When Pd5P (C2/m) is calculated with DFT (PBEsol), the unit cell volume (Z = 4) is 341.8 Å³. We ran PET-MAD-S 1.6 (machine-learned potential) on GaScP2 (P-4m2) and found that its unit cell volume (Z = 2) is 184.6 Å³. We ran DFT (r2SCAN) on ZnMnGe (P4/nmm) and found that its unit cell volume (Z = 2) is 105.8 Å³ and its volume per atom is 17.64 Å³. We ran r2SCAN+D4 on hexagonal InN and found that its unit cell volume (4 atoms) is 62.05 Å³.